Calculated properties

Calculations on MgPtIn [F-43m] with LDA yield a unit cell volume of 243.2 Å³ and a number of formula units Z of 4.
Calculations on TiGeO4 [C2/m] with SevenNet-0 (machine-learned potential) yield a unit cell volume (Z = 4) of 270.6 Å³.
Calculations on MgSb2O6 (magnesium antimonate) [P42/mnm] with r2SCAN+rVV10 yield a unit cell volume of 200.3 Å³ and a number of atoms in the cell of 18.
With r2SCAN, we obtain for Nb2AlC [Cm] a unit cell volume of 116.4 Å³ and a number of formula units Z of 2.